First-principles data

crystal; space group; case; functional; remark; result
LaAuZnSb2; P3m1; on the lattice of LaAuZnAs2; HSEsol; -; computed band gap 0.00 eV
monoclinic Ti₈V₂Fe; C2/m; -; r2SCAN; -; "net magnetization 0.049 T; spin polarization P at the Fermi energy 23 %"
PtSiSb; Pbca; -; r²SCAN with spin–orbit coupling; -; "spin splitting of the valence band 0.00 meV; VB spin-splitting coefficient α 0.00 eV Å; energy separation of the spin-split conduction bands 0.00 meV; coefficient α of the linear-in-k spin splitting in the conduction band 0.00 eV Å"
AgSn5As4; I4/mmm; -; r2SCAN; -; "wavelength at the reflectance minimum 670 nm; reflectance at the dip minimum 72 %"
monoclinic MnP₄ (manganese tetraphosphide); Cc; S replacing P (S_{P}), 4a position (0.2, 0.25, 0.44), optimal growth conditions for forming this defect; r²SCAN with HSE06 band edges; further charges may be stable; ΔH_f (E_F = E_VBM + E_g/2) 1.09 eV
tetragonal Fe₄Pt; I4/mmm; -; r2SCAN; -; "maximum local magnetic moment 3.16 μ_B; net magnetization 2.23 T; absolute spin polarisation at the Fermi level 61 %; energy of the lowest non-ferromagnetic order relative to the ferromagnetic state 9 meV per magnetic atom"
monoclinic K₃CaCe₂S₆; C2/m; -; HSE06; -; max. abs. magnetic moment per Ce atom (within atomic spheres) 0.63 μ_B
monoclinic Ba₆O₅; C2/m; -; r2SCAN; -; V/N 23.7 Å³/atom
tetragonal CuAgGa₄; P4/mmm; -; r2SCAN; -; formation energy -0.02 eV per atom
La2Cu4GaGe3; P-4m2; -; r2SCAN; -; "closest Cu–Ge contact distance 2.44 Å; closest Cu–Ga contact distance 2.49 Å; closest La–Ge contact distance 3.21 Å"
orthorhombic La₃ZnSn₂; Pnma; -; r2SCAN; -; electronic density of states N(E_F) with SO coupling 0.39 per eV per atom
GaAs/Al0.1875Ga0.8125As on GaAs(110); -; -; HSE06 with spin–orbit coupling; -; "conduction band step from GaAs to Al₀.₁₈₇₅Ga₀.₈₁₂₅As 0.124 eV; valence band step from Al₀.₁₈₇₅Ga₀.₈₁₂₅As to GaAs 0.106 eV; computed E_g(GaAs) 1.304 eV; computed E_g(Al₀.₁₈₇₅Ga₀.₈₁₂₅As) 1.534 eV"
orthorhombic NiPtCuGa; Pmmm; -; PBEsol with spin–orbit coupling; -; "plasma frequency along the a axis 4.4 eV; b-axis plasma energy 3.1 eV; c-axis plasma frequency 3.6 eV"
orthorhombic In₃GaP₂As₂; Amm2; +1.12% shear, axes [100] and [010]; HSE06; -; "computed E_g^dir 0.771 eV; energy relative to the unstrained structure 0.244 meV atom⁻¹; stress in shear 0.272 GPa"
tetragonal Cr₄Ga₁₇Ge₄; I4/m; -; r2SCAN; -; "maximum local magnetic moment 2.37 μ_B; net magnetization 0.00 T; absolute spin polarisation at the Fermi level 0.00 %; energy of the lowest non-ferromagnetic order relative to the ferromagnetic state -137.8 meV per magnetic atom"
UAl4; Imma; -; r2SCAN; -; "11 component of the elastic stiffness tensor in Voigt notation 164 GPa; 12 component of the elastic stiffness tensor in Voigt notation 56.5 GPa; 13 component of the elastic stiffness tensor in Voigt notation 49.6 GPa; 22 component of the elastic stiffness tensor in Voigt notation 147 GPa; 23 component of the elastic stiffness tensor in Voigt notation 35.7 GPa; 33 component of the elastic stiffness tensor in Voigt notation 189 GPa"